Calculated properties

Formula	Space group	Theory	Result
barium monoferrite	P2_1	r2SCAN+U	G-modulus 28 GPa; Young's modulus 74 GPa
Ni3InGeSi	P-6m2	r2SCAN meta-GGA	G-modulus 74 GPa; Young's modulus 190 GPa
Ca2ZnSb2O8	C2/m	r2SCAN+rVV10	G-modulus 48 GPa; Young's modulus 127 GPa
Mn-Co-Pb compound Mn4CoPb2	I4/mcm	r2SCAN meta-GGA	G-modulus 28 GPa; Young's modulus 72 GPa
Gd-Rh-In compound GdRhIn	P-62m	r2SCAN meta-GGA	G-modulus 31.6 GPa; Young's modulus 86.2 GPa; Poisson's ratio 0.36; ρ 9.67 g/cc; modulus of hydrostatic compression 104 GPa; A^U 0.41
iron(III) sulfide	Cmc2_1	r2SCAN+rVV10	G-modulus 19 GPa; Young's modulus 46 GPa
Ag-Zn-Bi compound Ag2ZnBi	P4/mmm	r2SCAN meta-GGA	G-modulus 16.8 GPa; Young's modulus 46.9 GPa; Poisson's ratio 0.40; ρ 10.1 g/cc; modulus of hydrostatic compression 75.2 GPa; A^U 0.45
C12H16I3KMnO15	P1	r2SCAN+U+rVV10	G-modulus 8.8 GPa; Young's modulus 23.4 GPa; Poisson's ratio 0.32; ρ 2.59 g/cc; modulus of hydrostatic compression 19.7 GPa; A^U 2.6
Ti2ZnN MAX phase	-	r2SCAN meta-GGA	G-modulus 103 GPa; Young's modulus 252 GPa; Poisson's ratio 0.23; ρ 5.59 g/cc; modulus of hydrostatic compression 153 GPa; A^U 0.10
Sc-Ru-In compound Sc3RuIn	Fmmm	r2SCAN meta-GGA	G-modulus 16.8 GPa; Young's modulus 47.0 GPa; Poisson's ratio 0.40; ρ 5.47 g/cc; modulus of hydrostatic compression 75.9 GPa; A^U 18
yttrium germanide YGe	I4_1/amd	r2SCAN meta-GGA	G-modulus 32.7 GPa; Young's modulus 86.8 GPa; Poisson's ratio 0.33; ρ 5.87 g/cc; modulus of hydrostatic compression 83.1 GPa; A^U 5.5
Mg-Ag-In compound MgAg4In2	P6_3/mmc	r2SCAN meta-GGA	G-modulus 19.2 GPa; Poisson's ratio 0.38; ρ 8.31 g/cc; modulus of hydrostatic compression 74.4 GPa; K/G 3.88